[r²SCAN+rVV10] AgSnSb3Te3 in R3m: solar absorptance αs (flat surface) = 21 %, −ε1/ε2 at 633 nm = 0.93, reflectance R at λ = 633 nm = 81 %, daylight transmittance at a film thickness of 10 nm = 10 %, reflectance difference between polarizations at 633 nm = 0 points, average interband ε2 from 800 to 2500 nm = 100.8
[r²SCAN] Sn2NaAs2 in No. 166: formation energy per atom = -0.31 eV/atom
[r²SCAN, of the electrons alone, at long wavelengths] Te7O12F4 in No. 5: double refraction = 0.075, refr. index = 2.054
[r²SCAN+rVV10] antiperovskite Na3OBr: calculated VBM–CBM gap = 2.61 eV
[r²SCAN] CaGaF5 in C2/c: net spin moment = 0.00 Bohr magnetons per atom
[PBEsol] PtCoGeSi in No. 4: formation energy per atom = -0.36 eV/atom
[a fit to the RPA's screening (on r²SCAN's bands)] Ca3BiBr3 in Pm-3m: range-separation parameter μ = 1.14 Å⁻¹
[PBE] ordered Ta0.8Nb0.2C, slab model of the (100) surface, about 9 Å thick ({211} on the underlying cubic axes), with W for the outermost Ta: calculated VBM–CBM gap = 0.00 eV
[r²SCAN] MgTi3C in Pm-3m: calculated density = 3.90 g/cc, formation energy with respect to competing phases = 63 meV per atom, E_coh per atom = 5.06 eV/atom, Fermi-level density of states = 0.56 per eV per atom
[r²SCAN+rVV10] BeGeF4 in P-1: calculated density = 3.41 g/cc, E_coh per atom = 4.75 eV/atom
[r²SCAN] cubic SrCsCl3 in No. 221 (remark: doubtful): hole effective mass (harmonic mean over directions) = 2.143 m₀
[optB86b-vdW] GeSb2Te4 in R3m: net spin moment = 0.00 Bohr magnetons per atom